First-principles data

CoLa₃Sb (space group No. 221) by PBEsol+DMFT => Sommerfeld coefficient γ 10.540 mJ/(mol K²)